Simulation summary

1. ZrPdAs in No. 189: r²SCAN magnetic moment 0.09 Bohr magnetons per atom
2. SrBiS₂F in No. 129: r2SCAN with spin–orbit coupling (remark: The undoped crystal's own electrons and holes change the coefficient by 10 μV/K or more up to 10¹⁸ per cm³ at 600 K and up to 10¹⁹ at 900 K, and the second set's often at heavier doping and lower temperature too. Those values, of which some even have their sign reversed, hang on the gap, and on giving electrons and holes the same relaxation time. r2SCAN usually makes a gap too narrow. HSE06 gives these bands a gap of 0.70 eV) intrinsic σ/τ at 300 K 0.00053 ×10¹⁸ per Ω m s, intrinsic σ/τ at 600 K 0.14 ×10¹⁸ per Ω m s, intrinsic σ/τ at 900 K 1.0 ×10¹⁸ per Ω m s
3. Li₃Sc(BO₃)₂ in No. 14: r²SCAN (remark: without LO-TO splitting) ω_max(Γ) 1345 1/cm
4. Sr₄MoAlO₈ in No. 65: r²SCAN (remark: doubtful: differences from other cells or methods may come from unequal k-meshes, smearings or other settings) maximum local spin moment 0.587 Bohr magnetons
5. emplectite BiCuS₂, Cu vacancy defect: r2SCAN+rVV10 with HSE06 band edges (0/−) level relative to the valence band maximum 0.06 eV, (0/−) level's depth below the conduction band minimum 1.24 eV
6. Sc₂Co₂Si in No. 71: r²SCAN bulk modulus 124 GPa
7. MgMo₂O₂(PO₄)₂ in No. 2: HSE06 theoretical electronic band gap 1.53 eV
8. Sc₂S in No. 129: HSE06 maximum absolute site-projected moment within Sc spheres 0.19 Bohr magnetons
9. Cs₂PdI₂Br₄ in No. 139: r2SCAN+rVV10 per-atom electron population of the occupied Br(4p) states 5.5, VBM-referenced center of mass of the occupied Br 4p partial DOS -1.96 eV
10. C3H6ClN3 in P21/c: r2SCAN+rVV10 main component V_zz of the EFG tensor at Cl 2.86 ×10²¹ V/m², EFG asymmetry parameter η at the Cl site 0.58, absolute value of the nuclear quadrupole coupling constant of chlorine 5.65 MHz, highest pure quadrupole resonance frequency of chlorine 2.98 MHz
11. Zr4CrZn3 in P4/mmm: r2SCAN with spin–orbit coupling Cr orbital moment for magnetization along the c axis -0.037 Bohr magnetons, Cr orbital moment for magnetization along the a axis -0.028 Bohr magnetons
12. Cs₂PdI₂Cl₂ in No. 65: HSE06 theoretical direct gap E_g^dir 2.16 eV, theoretical band gap including spin-orbit coupling 1.99 eV, theoretical minimum direct band gap with spin-orbit coupling 1.99 eV
13. C₁₁H₁₀N₂O₄ in No. 2: HSE06 theoretical direct gap E_g^dir 3.94 eV, theoretical band gap including spin-orbit coupling 3.91 eV
14. LiAgGeO2 in Cm, no spin: r²SCAN theoretical electronic band gap 0.00 eV
15. ordered Zn₀.₂₅Cd₀.₇₅S in No. 221: r²SCAN frequency of the highest optical mode at Γ in the computed cell 274.8 1/cm
16. LuO3 in Cmcm, +2% biaxial strain in the (001) plane, other dimensions held: AM05 DOS near E_F (about ±0.2 eV) 1.124 states/eV per atom